Calculated properties

Within DFT (r2SCAN), B2 Ni6 Si1 (space group Immm) is found to have a Drude plasma frequency of 2.98 eV, an rms band velocity at the Fermi level of 2.37 ×10⁵ m/s, a figure of merit ρ_0λ of 14.8 ×10⁻¹⁶ Ω m², a minimum unscreened plasma frequency of 2.77 eV, a maximum Drude plasma frequency of 3.18 eV and a ρλ along the most favorable axis of 13.4 ×10⁻¹⁶ Ω m².
Within r2SCAN+rVV10, the manganese niobium sulfide MnNbS4 (space group C2/m) is found to have a Drude plasma frequency of 2.46 eV, an rms band velocity at the Fermi level of 3.77 ×10⁵ m/s, a figure of merit ρ_0λ of 33.3 ×10⁻¹⁶ Ω m², a minimum unscreened plasma frequency of 1.08 eV, a maximum Drude plasma frequency of 3.22 eV and a ρλ along the most favorable axis of 19.9 ×10⁻¹⁶ Ω m².
AgAu8Ga6 intermetallic (space group R-3) was studied in DFT (r2SCAN), where its Drude plasma frequency equals 6.49 eV, its rms band velocity at the Fermi level equals 10.5 ×10⁵ m/s, its figure of merit ρ_0λ equals 12.8 ×10⁻¹⁶ Ω m², its minimum unscreened plasma frequency equals 6.37 eV, its maximum Drude plasma frequency equals 6.56 eV and its ρλ along the most favorable axis equals 12.4 ×10⁻¹⁶ Ω m².
Within DFT (r2SCAN), Y6ZnAl intermetallic (space group I4/mmm) is found to have a Drude plasma frequency of 1.83 eV, an rms band velocity at the Fermi level of 2.27 ×10⁵ m/s, a figure of merit ρ_0λ of 36.2 ×10⁻¹⁶ Ω m², a minimum unscreened plasma frequency of 1.12 eV, a maximum Drude plasma frequency of 2.10 eV and a ρλ along the most favorable axis of 28.0 ×10⁻¹⁶ Ω m².
Within DFT (r2SCAN), ScFe2Al10 intermetallic (space group Cmcm) is found to have a Drude plasma frequency of 2.01 eV, an rms band velocity at the Fermi level of 2.72 ×10⁵ m/s, a figure of merit ρ_0λ of 36.1 ×10⁻¹⁶ Ω m², a minimum unscreened plasma frequency of 1.69 eV, a maximum Drude plasma frequency of 2.21 eV and a ρλ along the most favorable axis of 29.9 ×10⁻¹⁶ Ω m².
Ti3GaC (space group Pmmn) was studied in DFT (r2SCAN), where its Drude plasma frequency equals 2.42 eV, its rms band velocity at the Fermi level equals 2.61 ×10⁵ m/s, its figure of merit ρ_0λ equals 24.4 ×10⁻¹⁶ Ω m², its minimum unscreened plasma frequency equals 1.79 eV, its maximum Drude plasma frequency equals 3.10 eV and its ρλ along the most favorable axis equals 17.2 ×10⁻¹⁶ Ω m².
the hafnium titanium gold carbide Hf2TiAuC (space group P4/mmm) was studied in DFT (r2SCAN), where its Drude plasma frequency equals 3.00 eV, its rms band velocity at the Fermi level equals 3.96 ×10⁵ m/s, its figure of merit ρ_0λ equals 23.0 ×10⁻¹⁶ Ω m², its minimum unscreened plasma frequency equals 2.85 eV, its maximum Drude plasma frequency equals 3.29 eV and its ρλ along the most favorable axis equals 17.4 ×10⁻¹⁶ Ω m².
Ba5Zn4Al intermetallic (space group P4/mmm) was studied in DFT (r2SCAN), where its Drude plasma frequency equals 4.00 eV, its rms band velocity at the Fermi level equals 5.66 ×10⁵ m/s, its figure of merit ρ_0λ equals 18.0 ×10⁻¹⁶ Ω m², its minimum unscreened plasma frequency equals 3.52 eV, its maximum Drude plasma frequency equals 4.22 eV and its ρλ along the most favorable axis equals 15.6 ×10⁻¹⁶ Ω m².
Within DFT (r2SCAN), the magnesium palladium arsenide Mg2Pd5As (space group Pbam) is found to have a Drude plasma frequency of 3.50 eV, an rms band velocity at the Fermi level of 4.29 ×10⁵ m/s, a figure of merit ρ_0λ of 18.9 ×10⁻¹⁶ Ω m², a minimum unscreened plasma frequency of 3.06 eV, a maximum Drude plasma frequency of 3.79 eV and a ρλ along the most favorable axis of 16.1 ×10⁻¹⁶ Ω m².
BaSrAgIn intermetallic (space group Amm2) was studied in DFT (r2SCAN), where its Drude plasma frequency equals 3.23 eV, its rms band velocity at the Fermi level equals 4.32 ×10⁵ m/s, its figure of merit ρ_0λ equals 21.6 ×10⁻¹⁶ Ω m², its minimum unscreened plasma frequency equals 2.29 eV, its maximum Drude plasma frequency equals 3.79 eV and its ρλ along the most favorable axis equals 15.1 ×10⁻¹⁶ Ω m².
Within DFT (r2SCAN), the lanthanum europium gallium oxide LaEuGa3O7 (space group Cmm2) is found to have a Drude plasma frequency of 0.93 eV, an rms band velocity at the Fermi level of 1.45 ×10⁵ m/s, a figure of merit ρ_0λ of 222 ×10⁻¹⁶ Ω m², a minimum unscreened plasma frequency of 0.92 eV, a maximum Drude plasma frequency of 0.94 eV and a ρλ along the most favorable axis of 206 ×10⁻¹⁶ Ω m².
the terbium palladium phosphide Tb3Pd7P4 (space group C2/m) was studied in DFT (r2SCAN), where its Drude plasma frequency equals 2.61 eV, its rms band velocity at the Fermi level equals 2.84 ×10⁵ m/s, its figure of merit ρ_0λ equals 23.0 ×10⁻¹⁶ Ω m², its minimum unscreened plasma frequency equals 2.20 eV, its maximum Drude plasma frequency equals 2.98 eV and its ρλ along the most favorable axis equals 18.1 ×10⁻¹⁶ Ω m².
Within DFT (r2SCAN), the iridium platinum phosphide IrPtP (space group P21/c) is found to have a Drude plasma frequency of 2.51 eV, an rms band velocity at the Fermi level of 3.74 ×10⁵ m/s, a figure of merit ρ_0λ of 31.7 ×10⁻¹⁶ Ω m², a minimum unscreened plasma frequency of 2.42 eV, a maximum Drude plasma frequency of 2.68 eV and a ρλ along the most favorable axis of 27.3 ×10⁻¹⁶ Ω m².
Within DFT (r2SCAN), Sc3CuGa5 (space group P-62m) is found to have a Drude plasma frequency of 3.40 eV, an rms band velocity at the Fermi level of 4.03 ×10⁵ m/s, a figure of merit ρ_0λ of 17.8 ×10⁻¹⁶ Ω m², a minimum unscreened plasma frequency of 2.89 eV, a maximum Drude plasma frequency of 3.63 eV and a ρλ along the most favorable axis of 15.9 ×10⁻¹⁶ Ω m².
Sc2Fe2Co15 intermetallic (space group R-3m) was studied in DFT (r2SCAN), where its Drude plasma frequency equals 4.16 eV, its rms band velocity at the Fermi level equals 3.53 ×10⁵ m/s, its figure of merit ρ_0λ equals 14.5 ×10⁻¹⁶ Ω m², its minimum unscreened plasma frequency equals 4.14 eV, its maximum Drude plasma frequency equals 4.21 eV and its ρλ along the most favorable axis equals 14.3 ×10⁻¹⁶ Ω m².
ordered Co3Ge0.5Si0.5 (space group P4/mmm) was studied in DFT (r2SCAN), where its Drude plasma frequency equals 5.92 eV, its rms band velocity at the Fermi level equals 5.70 ×10⁵ m/s, its figure of merit ρ_0λ equals 10.8 ×10⁻¹⁶ Ω m², its minimum unscreened plasma frequency equals 5.74 eV, its maximum Drude plasma frequency equals 6.00 eV and its ρλ along the most favorable axis equals 10.3 ×10⁻¹⁶ Ω m².
La4PdIn intermetallic (space group C2/c) was studied in DFT (r2SCAN), where its Drude plasma frequency equals 2.07 eV, its rms band velocity at the Fermi level equals 2.44 ×10⁵ m/s, its figure of merit ρ_0λ equals 30.7 ×10⁻¹⁶ Ω m², its minimum unscreened plasma frequency equals 1.93 eV, its maximum Drude plasma frequency equals 2.15 eV and its ρλ along the most favorable axis equals 28.2 ×10⁻¹⁶ Ω m².
Within DFT (r2SCAN), the calcium rhodium phosphide Ca3Rh4P4 (space group Immm) is found to have a Drude plasma frequency of 2.87 eV, an rms band velocity at the Fermi level of 3.75 ×10⁵ m/s, a figure of merit ρ_0λ of 24.3 ×10⁻¹⁶ Ω m², a minimum unscreened plasma frequency of 2.30 eV, a maximum Drude plasma frequency of 3.35 eV and a ρλ along the most favorable axis of 18.1 ×10⁻¹⁶ Ω m².
Within r2SCAN+rVV10, Sr3Au2Bi2 intermetallic (space group C2/m) is found to have a Drude plasma frequency of 3.20 eV, an rms band velocity at the Fermi level of 5.50 ×10⁵ m/s, a figure of merit ρ_0λ of 30.4 ×10⁻¹⁶ Ω m², a minimum unscreened plasma frequency of 1.57 eV, a maximum Drude plasma frequency of 4.19 eV and a ρλ along the most favorable axis of 18.7 ×10⁻¹⁶ Ω m².
the sodium titanium vanadium sulfide Na2TiV2S6 (space group C2/m) was studied in DFT (r2SCAN), where its Drude plasma frequency equals 0.57 eV, its rms band velocity at the Fermi level equals 1.29 ×10⁵ m/s, its figure of merit ρ_0λ equals 244 ×10⁻¹⁶ Ω m², its minimum unscreened plasma frequency equals 0.18 eV, its maximum Drude plasma frequency equals 0.88 eV and its ρλ along the most favorable axis equals 113 ×10⁻¹⁶ Ω m².
Within r2SCAN+rVV10, As3 La4 S1 (space group Cmmm) is found to have a Drude plasma frequency of 3.35 eV, an rms band velocity at the Fermi level of 6.87 ×10⁵ m/s, a figure of merit ρ_0λ of 30.3 ×10⁻¹⁶ Ω m², a minimum unscreened plasma frequency of 3.33 eV, a maximum Drude plasma frequency of 3.38 eV and a ρλ along the most favorable axis of 29.7 ×10⁻¹⁶ Ω m².
TaPd5Pt6 (space group Immm) was studied in DFT (r2SCAN), where its Drude plasma frequency equals 4.08 eV, its rms band velocity at the Fermi level equals 3.00 ×10⁵ m/s, its figure of merit ρ_0λ equals 10.4 ×10⁻¹⁶ Ω m², its minimum unscreened plasma frequency equals 3.88 eV, its maximum Drude plasma frequency equals 4.31 eV and its ρλ along the most favorable axis equals 9.13 ×10⁻¹⁶ Ω m².
Within DFT (r2SCAN), the calcium iron iridium phosphide CaFeIrP2 (space group I-4m2) is found to have a Drude plasma frequency of 2.49 eV, an rms band velocity at the Fermi level of 2.58 ×10⁵ m/s, a figure of merit ρ_0λ of 22.1 ×10⁻¹⁶ Ω m², a minimum unscreened plasma frequency of 2.27 eV, a maximum Drude plasma frequency of 2.89 eV and a ρλ along the most favorable axis of 18.2 ×10⁻¹⁶ Ω m².
the calcium ruthenium carbide Ca2Ru2C3 (space group P21/c) was studied in DFT (r2SCAN), where its Drude plasma frequency equals 2.87 eV, its rms band velocity at the Fermi level equals 3.85 ×10⁵ m/s, its figure of merit ρ_0λ equals 24.9 ×10⁻¹⁶ Ω m², its minimum unscreened plasma frequency equals 2.13 eV, its maximum Drude plasma frequency equals 3.66 eV and its ρλ along the most favorable axis equals 15.0 ×10⁻¹⁶ Ω m².
AgGa2Sn intermetallic (space group C2/c) was studied in DFT (r2SCAN), where its Drude plasma frequency equals 6.99 eV, its rms band velocity at the Fermi level equals 10.5 ×10⁵ m/s, its figure of merit ρ_0λ equals 11.2 ×10⁻¹⁶ Ω m², its minimum unscreened plasma frequency equals 5.08 eV, its maximum Drude plasma frequency equals 7.97 eV and its ρλ along the most favorable axis equals 8.65 ×10⁻¹⁶ Ω m².
Within DFT (r2SCAN), Co2SnP (space group Pmmn) is found to have a Drude plasma frequency of 4.04 eV, an rms band velocity at the Fermi level of 4.55 ×10⁵ m/s, a figure of merit ρ_0λ of 16.0 ×10⁻¹⁶ Ω m², a minimum unscreened plasma frequency of 3.58 eV, a maximum Drude plasma frequency of 4.79 eV and a ρλ along the most favorable axis of 11.1 ×10⁻¹⁶ Ω m².
the platinum vanadium sulfide PtV4S8 (space group P63/mmc) was studied in DFT (r2SCAN), where its Drude plasma frequency equals 1.86 eV, its rms band velocity at the Fermi level equals 2.28 ×10⁵ m/s, its figure of merit ρ_0λ equals 34.1 ×10⁻¹⁶ Ω m², its minimum unscreened plasma frequency equals 1.59 eV, its maximum Drude plasma frequency equals 2.31 eV and its ρλ along the most favorable axis equals 26.0 ×10⁻¹⁶ Ω m².
La3RuAu2 intermetallic (space group Cmmm) was studied in DFT (r2SCAN), where its Drude plasma frequency equals 3.74 eV, its rms band velocity at the Fermi level equals 4.58 ×10⁵ m/s, its figure of merit ρ_0λ equals 17.0 ×10⁻¹⁶ Ω m², its minimum unscreened plasma frequency equals 3.52 eV, its maximum Drude plasma frequency equals 3.90 eV and its ρλ along the most favorable axis equals 16.3 ×10⁻¹⁶ Ω m².
SrNi2Ga2 intermetallic (space group P4/nmm) was studied in DFT (r2SCAN), where its Drude plasma frequency equals 4.57 eV, its rms band velocity at the Fermi level equals 4.81 ×10⁵ m/s, its figure of merit ρ_0λ equals 11.9 ×10⁻¹⁶ Ω m², its minimum unscreened plasma frequency equals 3.21 eV, its maximum Drude plasma frequency equals 5.11 eV and its ρλ along the most favorable axis equals 9.28 ×10⁻¹⁶ Ω m².
Within DFT (r2SCAN), MoCuP2 (space group P63/mmc) is found to have a Drude plasma frequency of 4.11 eV, an rms band velocity at the Fermi level of 5.36 ×10⁵ m/s, a figure of merit ρ_0λ of 16.2 ×10⁻¹⁶ Ω m², a minimum unscreened plasma frequency of 3.58 eV, a maximum Drude plasma frequency of 4.35 eV and a ρλ along the most favorable axis of 14.3 ×10⁻¹⁶ Ω m².
Within DFT (r2SCAN), Zr6MnFe intermetallic (space group Amm2) is found to have a Drude plasma frequency of 2.81 eV, an rms band velocity at the Fermi level of 2.60 ×10⁵ m/s, a figure of merit ρ_0λ of 17.4 ×10⁻¹⁶ Ω m², a minimum unscreened plasma frequency of 2.23 eV, a maximum Drude plasma frequency of 3.69 eV and a ρλ along the most favorable axis of 10.5 ×10⁻¹⁶ Ω m².
Within DFT (r2SCAN), Er4YAl15 intermetallic (space group R-3m) is found to have a Drude plasma frequency of 3.94 eV, an rms band velocity at the Fermi level of 6.48 ×10⁵ m/s, a figure of merit ρ_0λ of 22.0 ×10⁻¹⁶ Ω m², a minimum unscreened plasma frequency of 3.84 eV, a maximum Drude plasma frequency of 4.12 eV and a ρλ along the most favorable axis of 20.6 ×10⁻¹⁶ Ω m².